Cu2Sb-type MnAlGe [P4/nmm] by r²SCAN → density of states within about 0.4 eV of the Fermi level 0.340 states/eV per atom, spin polarisation near the Fermi level 32.95 %, shear modulus (Hill average) 73.82 GPa, Young's modulus (Hill average) 181.4 GPa, elastic constant C11 176.1 GPa, elastic constant C12 77.92 GPa
Br4EuSn [R-3m] by r2SCAN+rVV10 → sizes of spin moments (with spin-orbit coupling, Eu) 6.84 μB, net spin moment (with spin-orbit coupling) 6.94 μB per formula unit
Tl [P63/mmc] by r²SCAN → net magnetic moment 0.00 μB/atom
Cs2Pt3USe6 [Fmmm] by r2SCAN+rVV10 → energy above hull 0.0 meV/atom, cohesive energy 4.55 eV/atom, density 7.53 g/cm³, formation energy with spin-orbit coupling -1.021 eV/atom
BaSn2O3 [C2/c], F on O's site, site 4e at 0 0.63 0.25 by HSE → transition level above valence band (+1/-1) 1.33 eV, transition level below conduction band (+1/-1) 0.39 eV
As2CsKPb2 [P3m1] by HSE → computed least direct gap 0.88 eV, computed band gap with spin-orbit coupling 0.44 eV, computed least direct gap with spin-orbit coupling 0.50 eV
Co6CuP4 [P-6m2] by r²SCAN → net magnetic moment 0.00 μB/atom
Ni2O4Si spinel by HSE → electronic permittivity 3.80, refractive index 1.95, birefringence 0.000, reflectance below the gap 0.104, electronic polarisability 7.53 Å³ per formula unit; vs experimental value: Ni2O4Si (orthorhombic, Pnma): refractive index = 1.976 (at 589 nm, least principal value)
Cs2Ho2PuSe6 [C2/m] by r2SCAN+rVV10 → volume 34.1 Å³/atom
AlCu2InS2SeTe [P1], 2/2 SL by HSE → computed band gap 1.61 eV
double perovskite GeLa2MgO6, at p = 20 GPa by HSE → volume 10.6 Å³/atom
BaSn2Te4 [I422] by r2SCAN+rVV10 → computed band gap with spin-orbit coupling 0.00 eV
inverse perovskite OSnSr3, [001] axis strained uniaxially by +0.8% by PBEsol+D3 → lowest optical phonon at the zone centre (negative if imaginary) 86.86 cm⁻¹
MoMnFe [Imma] by r²SCAN → plasma frequency 3.42 eV, rms Fermi velocity 2.54 ×10⁵ m/s, resistivity times mean free path 11.8 ×10⁻¹⁶ Ω m², lowest plasma frequency 3.07 eV, highest plasma frequency 3.82 eV, resistivity times mean free path along best axis 9.76 ×10⁻¹⁶ Ω m²
(10-10)-oriented BMg2 surface [P-3m1], MgB-terminated, with MgB beneath by r²SCAN → work function 3.81 eV
Ba2Ir4Sn5 [Cmcm] by r²SCAN → computed band gap 0.12 eV